First-principles data

the (001) Pd30Rh6Te23 surface in P1 was studied in RPBE, where its H adsorption energy (RPBE) equals -0.12 eV.

the (111) Fe3Ni20B6 surface in Fm-3m was studied in RPBE, where its H adsorption energy (RPBE) equals -0.49 eV, its O adsorption energy (RPBE) equals -0.10 eV and its RPBE adsorption energy difference E_ads(H) − E_ads(O) equals -0.39 eV.